PBEsol run on Sc4Sb3S [Cmmm] finished: unit-cell volume = 361.4 Å³, number of atoms in the cell = 16
BEEF-vdW run on OsIr3PtBe3 [P4mm] finished: unit-cell volume = 96.00 Å³, number of formula units Z = 1
PBEsol run on rhombohedral BiAlO3 [R3c] finished: unit-cell volume (hexagonal axes, Z = 6) = 330.0 Å³
r2SCAN run on Mg2MnPN4 [Fmm2] finished: unit-cell volume (Z = 4) = 355.3 Å³
PET-OMat-S (machine-learned potential) run on Fe2AlS2 [I4/mmm] finished: unit-cell volume (Z = 2) = 161.5 Å³
r2SCAN run on Ba3CrN3 [P6_3/m] finished: unit-cell volume = 328.0 Å³, number of atoms in the cell = 14
r2SCAN run on MgAlInGeO6 [R3] finished: unit-cell volume (hexagonal axes, 30 atoms) = 303.4 Å³, volume per atom = 10.11 Å³
r²SCAN+rVV10 run on GdC2 [I4/mmm] finished: unit-cell volume = 85.92 Å³, number of atoms in the cell = 6
PET-OMat-S (machine-learned potential) run on Cd2Pb3O8 [C2/m] finished: unit-cell volume = 411.5 Å³, number of formula units Z = 2
r2SCAN run on AgCu2Al3 [P-3m1] finished: unit-cell volume = 84.54 Å³, number of formula units Z = 1
r2SCAN run on LaZn3As3 [Pnma] finished: unit-cell volume = 598.1 Å³, number of formula units Z = 4
EAM (force field) run on Pt3Au2 [R-3m] finished: unit-cell volume (hexagonal axes, Z = 3) = 250.1 Å³
PBEsol run on Mn7Sn [I4/mmm] (remark: not the ground state; doubtful) finished: unit-cell volume (16 atoms) = 191.1 Å³, volume per atom = 11.95 Å³
SG4 run on SrH4O2Br2 [C2/m] finished: unit-cell volume = 382.0 Å³, number of atoms in the cell = 18
PET-OMAD-S (machine-learned potential) run on TaMoPt2Al4 [Pmmm] finished: unit-cell volume = 119.8 Å³, number of atoms in the cell = 8
r2SCAN run on chalcopyrite CuBSe2 finished: unit-cell volume (16 atoms) = 270.4 Å³
r²SCAN+rVV10 run on FeTaSb7(BF4)7F36 [Pm] finished: unit-cell volume = 1023 Å³, number of atoms in the cell = 80
PBEsol run on InNiO2 [C2/m] finished: unit-cell volume (Z = 2) = 96.44 Å³
MS-PBEl run on LaIr2B2C [I4/mmm] finished: unit-cell volume = 156.3 Å³, number of formula units Z = 2
r²SCAN+rVV10 run on Mn3Se2S [Cmcm] finished: unit-cell volume (Z = 4) = 444.7 Å³
r²SCAN+rVV10 run on Sc3Ni6Zn2 [Im-3m] finished: unit-cell volume = 615.6 Å³, number of atoms in the cell = 44
r2SCAN run on Ti3GeC2 [P6_3/mmc] finished: unit-cell volume = 147.2 Å³, number of atoms in the cell = 12
r2SCAN run on LaYO2Te [I4mm] finished: unit-cell volume = 208.1 Å³, number of atoms in the cell = 10, volume per atom = 20.81 Å³
MS2 run on K2WO4 [C2/m] finished: unit-cell volume = 514.6 Å³, number of formula units Z = 4, volume per atom = 18.38 Å³
PBE+D3(BJ) run on VPtS4 [P2/m] finished: unit-cell volume (6 atoms) = 104.2 Å³, volume per atom = 17.36 Å³
r2SCAN run on NbCrPt5 [Amm2] finished: unit-cell volume = 426.7 Å³, number of atoms in the cell = 28, volume per atom = 15.24 Å³
HSE06 run on rhombohedral KNbO3 [R3m] finished: unit-cell volume (hexagonal axes, Z = 3) = 194.5 Å³
PBEsol run on Sr2HfNbO6 [P4/mmm] finished: unit-cell volume (10 atoms) = 133.7 Å³
PBEsol run on SrMgZn [P4/nmm] finished: unit-cell volume = 163.2 Å³, number of atoms in the cell = 6
PBEsol run on Mg4Bi6O13 [Amm2] finished: unit-cell volume (Z = 2) = 701.5 Å³
r2SCAN run on Hf4FeC3 [P6_3/mmc] finished: unit-cell volume = 222.2 Å³, number of atoms in the cell = 16
revPBE+D3 run on cubic Laves phase ScCo2 finished: unit-cell volume (Z = 8) = 311.8 Å³